Formula, Symmetry, Case, experiment, Functional, Remark, Result
Li2CaMgBrCl5, P1, -, -, DFT-r2SCAN, doubtful, direction-averaged hole mass m_h (harmonic mean) 2.047 m0
BaNbSbO₆, Cm, -, -, DFT-HSE06, doubtful, direction-averaged hole mass m_h (harmonic mean) 3.320 m0
Hf₂Sn₃S₆Se₄, P3m1, at 3 GPa, -, DFT (LDA), -, direction-averaged hole mass m_h (harmonic mean) 0.293 m0
HfZrTiTeO5, P1, -, -, DFT-r2SCAN, -, direction-averaged hole mass m_h (harmonic mean) 1.190 m0
CdTe, P42/mnm, +2.25% shear strain between [001] and [110], "unstrained CdTe (zincblende, F-43m): hole mass = 0.66 m_e (77 K)", DFT-r2SCAN, -, direction-averaged hole mass m_h (harmonic mean) 0.290 m0; E_strain 0.602 meV/atom; tangential stress 0.234 GPa
SiO₂ (silicon(IV) oxide), P2₁/c, -, -, DFT (LDA), doubtful, direction-averaged hole mass m_h (harmonic mean) 2.790 m0
C₄H₅N₂O₃P, P2₁/c, at 3 GPa, -, DFT (LDA), doubtful, direction-averaged hole mass m_h (harmonic mean) 2.542 m0
Ca₂Mg₄SSe₅, P1̄, -, -, DFT-PBEsol, -, direction-averaged hole mass m_h (harmonic mean) 0.384 m0; Hill-averaged shear modulus G_H 39.03 GPa; Young's modulus E in the Hill approximation 96.35 GPa; maximum phonon frequency at Γ (simulation cell) 306.7 1/cm; excess enthalpy over a mechanical mixture of C2/m Mg₆SSe₅ and C2/m Ca₆SSe₅ 24.12 meV/atom; Hill-averaged Poisson ratio 0.234
Pb₂MgZnSe₄, Pm, -, -, DFT-r2SCAN, -, direction-averaged hole mass m_h (harmonic mean) 0.656 m0
BaSrIn₄O₈, Pm, -, -, r2SCAN+D3(BJ), -, direction-averaged hole mass m_h (harmonic mean) 1.487 m0
Cu₃AgZn₂Si₂S₈, P1, -, -, DFT-PBEsol, -, direction-averaged hole mass m_h (harmonic mean) 0.643 m0; excess enthalpy over a mechanical mixture of Pmn21 Cu₂ZnSiS₄ and Pmn21 Ag₂ZnSiS₄ 7.659 meV/atom
CsHgAlP₂, C2/m, -, -, DFT-PBEsol, -, direction-averaged hole mass m_h (harmonic mean) 0.530 m0
CH₃F, P2₁/c, at 2 GPa, -, DFT (LDA), "doubtful: the cells may differ in a second way, such as a distortion that only some of them made, so their differences needn't come from the stated change", direction-averaged hole mass m_h (harmonic mean) 1.993 m0
In4GaP4As, R3m, -, -, DFT-r2SCAN, -, direction-averaged hole mass m_h (harmonic mean) 0.167 m0
Ti₃Si₄C₇, R3m, +2.4% biaxial strain in the (0001) plane, -, DFT-PBEsol, -, direction-averaged hole mass m_h (harmonic mean) 2.934 m0; E_strain 16.64 meV/atom; mean in-plane stress σ_∥ (positive = tensile) 9.431 GPa
TiSn₃O₈, Immm, -, -, DFT-PBEsol, -, direction-averaged hole mass m_h (harmonic mean) 1.538 m0; excess enthalpy over a mechanical mixture of P42/mnm SnO₂ and P42/mnm TiO₂ 25.54 meV/atom
Ba₄Na₄SeS₃F₄, I4mm, -, -, DFT-r2SCAN, doubtful, direction-averaged hole mass m_h (harmonic mean) 1.224 m0
BaMgOS, P6₃mc, -, -, DFT-PBEsol, -, direction-averaged hole mass m_h (harmonic mean) 2.940 m0; Hill-averaged shear modulus G_H 24.79 GPa; Young's modulus E in the Hill approximation 65.16 GPa; c11 93.12 GPa; c12 47.77 GPa
C₄H₄TlI₃N₂, P1̄, -1.5% uniaxial strain along [010], -, HSE06+D3(BJ), doubtful, direction-averaged hole mass m_h (harmonic mean) 2.611 m0
Si₃H₁₂GaN, R3m, -, -, vdW-DF2, doubtful, direction-averaged hole mass m_h (harmonic mean) 3.709 m0
MgV2S6, C2/m, -, -, DFT-r2SCAN, -, direction-averaged hole mass m_h (harmonic mean) 1.094 m0; maximum phonon frequency at Γ (simulation cell) 544.1 1/cm
Fr2NiF6, Fm-3m, +0.75% biaxial strain in the (001) plane, -, DFT-r2SCAN, -, direction-averaged hole mass m_h (harmonic mean) 2.942 m0
GeI2, P63mc, -, -, rev-vdW-DF2, -, direction-averaged hole mass m_h (harmonic mean) 1.444 m0; Hill-averaged shear modulus G_H 9.70 GPa; Young's modulus E in the Hill approximation 24.49 GPa; c11 39.22 GPa; c12 12.25 GPa
YScC₃N₆, Cm, 1 + 1 superlattice, -, DFT-r2SCAN, doubtful, direction-averaged hole mass m_h (harmonic mean) 1.401 m0